First-principles data

Formula; Space group; Method; Result
Mo₇W; No. 229; SevenNet-0 (machine-learned potential); "cell volume V 255.4 Å³; number of formula units Z 2"
Ga₂Al₂P₃As; No. 8; r2SCAN meta-GGA; "cell volume V 335.9 Å³; number of atoms in the cell 16"
Au₅Ni; No. 123; OFR2; cell volume V (Z = 1) 96.05 Å³
K₃Bi₂; No. 15; PET-OMAD-S (machine-learned potential); cell volume V (20 atoms) 804.9 Å³
zinc-blende MgSe; F-43m; OFR2; cell volume V (Z = 4) 205.4 Å³
K₂Na₂PCl; No. 31; PET-OMat-S (machine-learned potential); cell volume V (12 atoms) 356.2 Å³
Y₂Hg; No. 62; r2SCAN meta-GGA; cell volume V (12 atoms) 332.2 Å³
Cu2InScO4; P2/m; PW91; "cell volume V 110.2 Å³; number of formula units Z 1"